First-principles data

Calculations on magnesiochromite (magnesium chromite) (temperature: 600) with Boltzmann equation in PET-OMat, on a structure that the potential relaxed and DFT didn't yield a MLIP-predicted mean relative line width of the phonon modes at 600 K from the Peierls-Boltzmann equation of 1.08 %, a fractional contribution of the wave-like channel to κ_ph at T = 600 K from the BTE using a machine-learning potential (MLP) of 3.17 %, a proportion of heat-carrying phonon scattering due to 4-phonon interactions at 600 K (Peierls-Boltzmann equation, machine-learning force field) of 5.6 % and a cutoff MFP giving half of the total lattice thermal conductivity at 600 K by the BTE with a machine-learned force field of 67.2 nm.